Calculated properties

crystal	symmetry	case	theory	remark	result
MgZn2S3	Imm2	Zn vacancy	r2SCAN with HSE06 band edges	further charges may be stable	(0/+2) defect level above the top of the valence band 0.79 eV; (0/+2) defect level below the bottom of the conduction band 2.91 eV; (-2/-1) defect level above the top of the valence band 1.66 eV; (-2/-1) defect level below the bottom of the conduction band 2.04 eV
monoclinic HfO₂	P2₁/c	lanthanum–yttrium complex (La(Hf)–Y(Hf))	r²SCAN	the host may rearrange around La_Hf–Y_Hf(0)	(-2/0) defect level above the top of the valence band 0.33 eV
stibioclaudetite (SbAsO3)	P21/c	Ge on As's site	HSE	-	(-1/+1) defect level above the top of the valence band 1.97 eV; (-1/+1) defect level below the bottom of the conduction band 2.53 eV
AgCuInGaTe₄	I4̄	copper vacancy (V(Cu))	HSE	-	(-1/0) defect level above the top of the valence band 0.03 eV; (-1/0) defect level below the bottom of the conduction band 1.08 eV
monoclinic ZrO2	P21/c	Sc on Zr's site next to Si on Zr's site	r²SCAN	some electrons of Sc_Zr–Si_Zr(-2) may be the host's own	(-2/-1) defect level above the top of the valence band 4.03 eV
C₁₆H₁₂N₂O₈	P1̄	nitrogen vacancy (V(N)), site 2i at 0.23 0.19 0.63	DD-RSH-CAM	-	(-1/0) defect level above the top of the valence band 4.21 eV; (-1/0) defect level below the bottom of the conduction band 0.53 eV
cubic Hf3N4	I-43d	interstitial N	HSE	-	(0/+1) defect level above the top of the valence band 0.56 eV; (0/+1) defect level below the bottom of the conduction band 1.39 eV; (-1/0) defect level above the top of the valence band 0.62 eV; (-1/0) defect level below the bottom of the conduction band 1.33 eV
ordered Mg₀.₂₅Hg₀.₇₅Se	P4̄3m	magnesium-site aluminum (Al(Mg))	r2SCAN+rVV10 with HSE06 band edges	Its formation energy is below zero at every Fermi level, so either the crystal takes up this defect in bulk, or a competing phase that would limit it isn't listed	(0/+1) defect level above the top of the valence band 0.76 eV; (0/+1) defect level below the bottom of the conduction band 0.00 eV
SrCa₅S₆	C2/m	calcium-site cobalt (Co(Ca)), site 4h at 0 0.17 0.5	r2SCAN with HSE06 band edges	-	(+1/+2) defect level above the top of the valence band 0.12 eV; (+1/+2) defect level below the bottom of the conduction band 3.30 eV; (0/+1) defect level above the top of the valence band 0.37 eV; (0/+1) defect level below the bottom of the conduction band 3.05 eV; (-1/0) defect level above the top of the valence band 2.14 eV; (-1/0) defect level below the bottom of the conduction band 1.29 eV
MgHg2CdTe4	I-42m	Pm on Hg's site	r2SCAN+rVV10 with HSE06 band edges	4f levels left out	(0/+1) defect level above the top of the valence band 1.11 eV; (0/+1) defect level below the bottom of the conduction band 0.01 eV
Li₄GeO₄	Cmcm	lithium vacancy (V(Li)), site 8g at 0.15 0.27 0.25	HSE	further charges may be stable	(-1/0) defect level above the top of the valence band 0.73 eV; (-1/0) defect level below the bottom of the conduction band 5.47 eV
Ag₂MgGeO₄	I4̄	germanium-on-magnesium antisite defect (Ge(Mg))	HSE	further charges may be stable	(+1/+2) defect level above the top of the valence band 1.79 eV; (+1/+2) defect level below the bottom of the conduction band 0.19 eV; (0/+1) defect level above the top of the valence band 1.93 eV; (0/+1) defect level below the bottom of the conduction band 0.05 eV
zincblende AlN	-	nitrogen-site carbon (C(N))	r2SCAN with HSE06 band edges	-	(-1/0) defect level above the top of the valence band 2.09 eV; (-1/0) defect level below the bottom of the conduction band 2.46 eV
Be₂C	Fm3̄m	carbon self-interstitial (Cᵢ)	HSE	-	(+1/+2) defect level above the top of the valence band 0.00 eV; (+1/+2) defect level below the bottom of the conduction band 1.91 eV; (0/+1) defect level above the top of the valence band 0.72 eV; (0/+1) defect level below the bottom of the conduction band 1.20 eV; (-1/0) defect level above the top of the valence band 1.57 eV; (-1/0) defect level below the bottom of the conduction band 0.34 eV
alpha-SnO	-	yttrium–hydrogen complex (Y(Sn)–Hᵢ)	HSE	at or just beyond a band edge in HSE06	(0/+2) defect level above the top of the valence band -0.05 eV; (0/+2) defect level below the bottom of the conduction band 0.67 eV
sillenite-type Bi₁₂TiO₂₀	-	titanium-site aluminum (Al(Ti))	HSE	further charges may be stable	(-1/+1) defect level above the top of the valence band 0.52 eV; (-1/+1) defect level below the bottom of the conduction band 3.01 eV
ordered MgBr₀.₅Cl₁.₅	R3̄m	magnesium-site aluminum (Al(Mg)), site 9e at 0.5 0 0	r2SCAN+rVV10 with HSE06 band edges	-	(0/+1) defect level above the top of the valence band 4.89 eV; (0/+1) defect level below the bottom of the conduction band 1.63 eV; (-1/0) defect level above the top of the valence band 5.01 eV; (-1/0) defect level below the bottom of the conduction band 1.51 eV
NaPbB5O9	P21/c	Fe on Na's site	DD-RSH-CAM	further charges may be stable	(+2/+3) defect level above the top of the valence band 0.82 eV; (+2/+3) defect level below the bottom of the conduction band 7.03 eV; (+1/+2) defect level above the top of the valence band 2.31 eV; (+1/+2) defect level below the bottom of the conduction band 5.53 eV; (0/+1) defect level above the top of the valence band 6.18 eV; (0/+1) defect level below the bottom of the conduction band 1.67 eV
Ba₂Mg₃F₁₀	C2/m	fluorine-site sulfur (S(F)), site 4i at 0.37 0 0.26	HSE	further charges may be stable	(+2/+3) defect level above the top of the valence band 2.23 eV; (+2/+3) defect level below the bottom of the conduction band 7.26 eV; (+1/+2) defect level above the top of the valence band 2.57 eV; (+1/+2) defect level below the bottom of the conduction band 6.91 eV; (0/+1) defect level above the top of the valence band 3.31 eV; (0/+1) defect level below the bottom of the conduction band 6.17 eV
RbVO(P2O7)	P21/c	O vacancy, site 4e at 0.04 0.02 0.9	r2SCAN with HSE06 band edges	further charges may be stable	(+1/+2) defect level above the top of the valence band 1.01 eV; (+1/+2) defect level below the bottom of the conduction band 2.48 eV; (0/+1) defect level above the top of the valence band 2.47 eV; (0/+1) defect level below the bottom of the conduction band 1.02 eV
SrSi₇N₁₀	Pc	silicon vacancy (V(Si)), site 2a at 0.84 0.4 0.59	HSE	-	(-4/-3) defect level above the top of the valence band 3.11 eV; (-4/-3) defect level below the bottom of the conduction band 2.21 eV
Mg₃SeS₂	Immm	selenium vacancy (V(Se))	r2SCAN with HSE06 band edges	further charges may be stable	(+1/+2) defect level above the top of the valence band 1.85 eV; (+1/+2) defect level below the bottom of the conduction band 1.38 eV; (0/+1) defect level above the top of the valence band 2.31 eV; (0/+1) defect level below the bottom of the conduction band 0.91 eV
alpha-quartz SiO2	P3221	interstitial Ag	DD-RSH-CAM	-	(+1/+2) defect level above the top of the valence band 1.82 eV; (+1/+2) defect level below the bottom of the conduction band 9.12 eV; (-1/+1) defect level above the top of the valence band 8.51 eV; (-1/+1) defect level below the bottom of the conduction band 2.43 eV
CuAl₃P₂Se₂	P4̄m2	phosphorus-on-selenium antisite defect (P(Se))	r2SCAN with HSE06 band edges	-	(-1/0) defect level above the top of the valence band 0.43 eV; (-1/0) defect level below the bottom of the conduction band 1.48 eV
Y₂OS₂	P2₁/c	sulfur-site nitrogen (N(S)), site 4e at 0.42 0.22 0.47	HSE	-	(+2/+3) defect level above the top of the valence band 0.31 eV; (+2/+3) defect level below the bottom of the conduction band 3.27 eV; (+1/+2) defect level above the top of the valence band 0.48 eV; (+1/+2) defect level below the bottom of the conduction band 3.10 eV; (-1/+1) defect level above the top of the valence band 1.59 eV; (-1/+1) defect level below the bottom of the conduction band 2.00 eV
amorphous Nb₂₈.₅₇O₇₁.₄₃	-	oxygen-site fluorine (F(O)), mean over sites	HSE	this method failed its lab check; a learned potential made the glass; the carrier often lies away from the defect	(-1/+1) defect level above the top of the valence band 3.92 eV; (-1/+1) defect level below the bottom of the conduction band 0.39 eV
diamond cubic Si	Fd-3m	Au on Si's site next to N on Si's site	HSE	-	(0/+1) defect level above the top of the valence band 0.18 eV; (0/+1) defect level below the bottom of the conduction band 0.96 eV; (-1/0) defect level above the top of the valence band 0.75 eV; (-1/0) defect level below the bottom of the conduction band 0.40 eV
Ca₅MgTe₆	C2/m	magnesium self-interstitial (Mgᵢ)	HSE	further charges may be stable	(+1/+2) defect level above the top of the valence band 1.43 eV; (+1/+2) defect level below the bottom of the conduction band 0.94 eV; (0/+1) defect level above the top of the valence band 2.21 eV; (0/+1) defect level below the bottom of the conduction band 0.17 eV
CaIn₂F₈	C2/m	calcium-on-indium antisite defect (Ca(In))	DD-RSH-CAM	-	(-1/0) defect level above the top of the valence band 4.52 eV; (-1/0) defect level below the bottom of the conduction band 6.57 eV
Na2CaZrSi2O7F2	P21/c	interstitial H	HSE	-	(-1/+1) defect level above the top of the valence band 4.60 eV; (-1/+1) defect level below the bottom of the conduction band 2.13 eV
hexagonal La2O3	P-3m1	Ge on La's site next to N on O's site	HSE	Ge_La–N_O(+8) may not be converged; Ge_La–N_O(+6) may not be converged	(+6/+8) defect level above the top of the valence band 0.39 eV; (+6/+8) defect level below the bottom of the conduction band 4.91 eV
CuPt-ordered InAs₀.₅P₀.₅	R3m	indium-site iron (Fe(In)), site 3a at 0 0 0.5	HSE	-	(-1/0) defect level above the top of the valence band 0.29 eV; (-1/0) defect level below the bottom of the conduction band 0.54 eV